Calculated properties

We ran r²SCAN on ReIr3 (P63/mmc) and found that its interband ε2 (3 eV) is 36 and its interband ε2 (5 eV) is 12. When Mo5Sb4 (I4/m) is calculated with r²SCAN, the field gradient Vzz (Sb) is -19.3 ×10²¹ V/m², the field gradient's asymmetry (Sb) is 0.35, the quadrupole coupling size (Sb) is 254 MHz and the highest NQR line (Sb) is 74.4 MHz. We ran r²SCAN on TlAsSe2 (P21/c) and found that its bulk modulus is 16 GPa. We ran r2SCAN+U on Li2CrSnF6 (P1) and found that its volume is 13 Å³ per atom.